First-principles data

lithium azide (space group R-3m) by PBEsol (remark: doubtful) → hole conductivity effective mass (directional harmonic mean) 2.005 m_e
I8Br3Cl (space group P1) by HSE06+D3(BJ) → hole conductivity effective mass (directional harmonic mean) 1.696 m_e, polycrystalline shear modulus in the Voigt-Reuss-Hill approximation 4.81 GPa, polycrystalline Young's modulus (Hill) 12.39 GPa, frequency of the highest optical mode at Γ in the computed cell 248.5 cm-1, energy relative to the composition-weighted average of I2Br and I2Cl in their P1 forms 3.603 meV/atom, Poisson's ratio (Voigt–Reuss–Hill average) 0.286
RbTaSe2 (space group P-6m2) by PBEsol → hole conductivity effective mass (directional harmonic mean) 0.556 m_e, polycrystalline shear modulus in the Voigt-Reuss-Hill approximation 38.39 GPa, polycrystalline Young's modulus (Hill) 96.27 GPa, stiffness matrix element C11 118.7 GPa, stiffness matrix element C12 43.63 GPa
Mg3HgTe4 (space group Pm) by PBEsol → hole conductivity effective mass (directional harmonic mean) 0.299 m_e